Calculated properties

## rhombohedral Ni3Y2S2 (R-3m)
MACE-MPA-0 (machine-learned potential) results
elastic stiffness constant C44: 33.81 GPa
polycrystalline Poisson's ratio ν (Hill average): 0.341
polycrystalline longitudinal sound velocity: 4.434 km/s
polycrystalline transverse sound velocity: 2.180 km/s
elastic Debye temperature θ_D: 280.7 K